Simulation summary

At the r2SCAN level, ScMgZr (space group I4mm) shows an energy above the convex hull of 8 meV/atom, a cohesive energy of 3.84 eV per atom, a N(E_F) of 0.75 per eV per atom, an unrenormalised electronic heat capacity coefficient of 5.31 mJ/(mol K²) and a crystal density of 3.79 g/cm3.